formula; method; coherence fraction κC/(κP + κC) at 300 K from r2SCAN BTE calculations [%]; ratio of maximum to minimum directional lattice thermal conductivity at 300 K from the Boltzmann transport equation with the r2SCAN functional; lattice contribution to the thermal conductivity along the least conducting axis at 300 K, calculated by solving the BTE with the r²SCAN functional [W/m-K]; ⟨Γ/ω⟩ (phonon BTE, r2SCAN, 300 K) [%]; avg. lattice thermal conductivity (LTC) at 300 K with the r2SCAN meta-GGA [W/m-K]
layered lithium trititanate; Boltzmann equation in r²SCAN; 16.87; 3.17; 2.16; 3.31; 4.72